Computed values

At the r2SCAN with HSE06 band edges level, S$_{\mathrm{Ge}}$ in K$_{3}$Ge(OH)S$_{3}$·H$_{2}$O (P$\bar{1}$) (remark: further charges may be stable) shows a zero-phonon line (ZPL) for electron capture at q = +2 of 2.47 eV, a d$_{FC}$ (electron capture, initial charge state +2) of 1.31 eV, an avg. phonon energy (e⁻ capture at q = +2) of 52 meV, a lower bound on the Huang–Rhys factor S for electron capture in charge state +2 of 25.2, a classical electron capture barrier ΔE$_{b}$ (initial charge +2) of 0.26 eV and a luminescence band maximum for radiative capture of an electron by the defect with charge +2 of 1.16 eV. At the DFT-HSE06 level, interstitial Mn in HfO2 (Pca21) shows a zero-phonon line (ZPL) for electron capture at q = +3 of 3.55 eV. According to r2SCAN with HSE06 band edges, N$_{\mathrm{O}}$ in strontium zirconate (SrZrO$_{3}$) (Pnma) (site 8d at 0.21 0.54 0.71) (remark: further charges may be stable) has a zero-phonon line (ZPL) for electron capture at q = 0 of 3.16 eV, a d$_{FC}$ (electron capture, initial charge state 0) of 1.25 eV, an avg. phonon energy (e⁻ capture at q = 0) of 54 meV, a lower bound on the Huang–Rhys factor S for electron capture in charge state 0 of 23.0 and a luminescence band maximum for radiative capture of an electron by the defect with charge 0 of 1.91 eV. According to r2SCAN with HSE06 band edges, F$_{\mathrm{O}}$ in calcium peroxide (CaO$_{2}$) (C2/c) has a zero-phonon line (ZPL) for electron capture at q = 0 of 3.23 eV, a d$_{FC}$ (electron capture, initial charge state 0) of 1.24 eV, an avg. phonon energy (e⁻ capture at q = 0) of 46 meV, a lower bound on the Huang–Rhys factor S for electron capture in charge state 0 of 27.1, a classical electron capture barrier ΔE$_{b}$ (initial charge 0) of 0.79 eV and a luminescence band maximum for radiative capture of an electron by the defect with charge 0 of 1.98 eV.